{"compound": "cubic ordered PbTe0.25Se0.75", "space_group": "Pm-3m, no. 221", "method": "PBE", "unit cell volume [Å³]": 251.7, "number of atoms in the cell": 8, "volume per atom [Å³]": 31.46}